Calculated properties

Cl6 Hg1 Mo1 (P-1)
functional: r2SCAN+U+rVV10
calculated band gap: 1.2 eV

CH2ClI (Pna21)
functional: rVV10
hole mass (harmonic mean over directions): 2.668 m_e

K2NiF4-type Ba2ZrS4(110) with a scheelite-type SrZnF4(112) overlayer
functional: r2SCAN+rVV10
work of separation: 1.00 J/m²
shortest distance across: 2.11 Å
interface dipole: -0.36 eV

RbNaNiP2 (Cmcm)
functional: DFT-HSE06
calculated least direct gap: 1.90 eV
calculated band gap with spin-orbit coupling: 1.76 eV

ScTiCu4 (P4/mmm), (110) surface, ending in ScTiCu4 over ScTiCu4
functional: DFT-r2SCAN
moment within spheres of topmost atoms (Ti): 0.32 μB

zinc-blende indium phosphide, platinum interstitial
functional: DD-RSH-CAM
remark: further charges may be stable
emission width at 300 K (electron capture at charge +1): 0.25 eV

Ga2 Ti1 (001) surface (I41/amd), 6.0 Å film
functional: HSEsol
remark: doubtful
density of states within about 0.2 eV of the Fermi level: 0.377 states/eV per atom

Al3 Ga1 N2 P2 (11-20) surface (P3m1), 3.5 Å film
functional: GAM
surface electron affinity: 2.9 eV

Cu4 Y1 Zn2 (I4/mmm)
functional: DFT-r2SCAN
density: 7.79 g/cm³
energy above competing phases: 21 meV/atom
cohesive energy: 3.47 eV/atom
states at Fermi level: 0.47 per eV per atom

Cu1 In1 S4 Sn1 (Imma)
functional: r2SCAN with spin–orbit coupling
remark: The undoped crystal's own electrons and holes change the coefficient by 10 μV/K or more up to 10¹⁸ per cm³ at 600 K and up to 10¹⁹ at 900 K, and the second set's often at heavier doping and lower temperature too. Those values, of which some even have their sign reversed, hang on the gap, and on giving electrons and holes the same relaxation time. r2SCAN usually makes a gap too narrow. HSE06 gives these bands a gap of 1.32 eV
undoped conductivity over relaxation time (600 K): 0.015 ×10¹⁸ per Ω m s
undoped conductivity over relaxation time (900 K): 0.26 ×10¹⁸ per Ω m s

S5 Sr2 Te2 (P-1)
functional: DFT-HSE06
electronic permittivity: 7.22
refractive index: 2.69
birefringence: 1.122
reflectance below the gap: 0.209
electronic polarisability: 39.7 Å³ per formula unit

2H-molybdenum ditelluride (P63/mmc)
functional: HSE06 with spin–orbit coupling
undoped Seebeck coefficient (600 K): -332 μV/K
undoped Seebeck coefficient (900 K): -232 μV/K